DFT results

Calculations on intermetallic BaMgCdBi2 [P3m1, #156] with r2SCAN+rVV10 yield a cell volume V of 169.1 Å³, a number of atoms in the cell of 5 and a volume per atom of 33.83 Å³.
Calculations on Na2Se2O7 [Fdd2, #43] with HSE06 yield a unit-cell volume of 1310 Å³ and a number of atoms in the cell of 88.
With HSE06+D3, we obtain for molybdenum diselenide [P-6m2, #187] a volume of the unit cell of 186.5 Å³, a number of formula units Z of 3 and a volume per atom of 20.72 Å³.
With SevenNet-l3i5 (machine-learned potential), we obtain for TaHfCN [P3m1, #156] a unit cell volume (Z = 1) of 46.54 Å³.
Calculations on β-silver aluminate with r²SCAN yield a unit cell volume (Z = 4) of 203.7 Å³.
Calculations on MgBi2TeO6 [R-3, #148] with r²SCAN yield a cell volume (hexagonal axes, Z = 3) of 437.1 Å³ and a volume per atom of 14.57 Å³.
Calculations on MgZn [Pnma] with r²SCAN yield a unit-cell volume of 141.5 Å³ and a number of formula units Z of 4.
With r²SCAN, we obtain for CdCaAsH [P3m1, #156] a volume of the unit cell (4 atoms) of 80.84 Å³.
Calculations on tin germanide (SnGe) [P6_3mc, #186] with PBEsol yield a unit cell volume of 114.2 Å³ and a number of formula units Z of 2.
With PET-OMat-S (machine-learned potential), we obtain for bcc sodium a unit cell volume of 73.87 Å³ and a number of atoms in the cell of 2.
With PET-OMAD-S (machine-learned potential), we obtain for magnesium zinc telluride (MgZnTe2) [P-4m2, #115] a volume of the conventional unit cell of 122.4 Å³ and a number of atoms in the cell of 4.
Calculations on intermetallic NbCu2 [I4/mmm, #139] with vdW-DF yield a volume of the unit cell (Z = 2) of 88.43 Å³ and a volume per atom of 14.74 Å³.
Calculations on AgNCO [R3m, #160] with PET-OMat-S (machine-learned potential) yield a unit cell volume (hexagonal axes) of 191.6 Å³ and a number of formula units Z of 3.
With PBE, we obtain for intermetallic TaMo3 [Pmma, #51] a volume of the conventional unit cell (8 atoms) of 130.6 Å³.
Calculations on strontium lanthanum nickel oxide (SrLaNiO4) [Cmcm, #63] with r2SCAN+U yield a unit cell volume (Z = 4) of 364.0 Å³.
Calculations on potassium cuprate(III) [Cmcm, #63] with PET-MAD-S 1.6 (machine-learned potential) yield a cell volume V (16 atoms) of 278.9 Å³ and a volume per atom of 17.43 Å³.
With PBE, we obtain for titanium platinum nickel silicide (TiPtNi2Si4) [Pm, #6] a unit cell volume of 112.0 Å³, a number of atoms in the cell of 8 and a volume per atom of 13.99 Å³.
Calculations on intermetallic CaPt2Zn4 [P4_2/mnm, #136] with r²SCAN yield a volume of the unit cell of 237.0 Å³ and a number of atoms in the cell of 14.
With HSE06, we obtain for BeZnSi2N4 [Pmc2_1, #26] a unit-cell volume (16 atoms) of 148.3 Å³.
With LDA+U, we obtain for SrCoO6I [P312] a cell volume (9 atoms) of 114.2 Å³.
With r2SCAN+rVV10, we obtain for Sc4As3S [Cmmm, #65] a volume of the unit cell of 313.8 Å³ and a number of atoms in the cell of 16.
With PBE, we obtain for intermetallic Co5Cu3 [P-6m2, #187] a volume of the unit cell (8 atoms) of 90.78 Å³.
Calculations on cobalt disilicide [I4/mcm, #140] with LDA yield a cell volume (12 atoms) of 139.5 Å³ and a volume per atom of 11.63 Å³.
With SCAN, we obtain for NiPtLa2B2N2 [P-4m2, #115] a unit cell volume of 108.1 Å³, a number of formula units Z of 1 and a volume per atom of 13.51 Å³.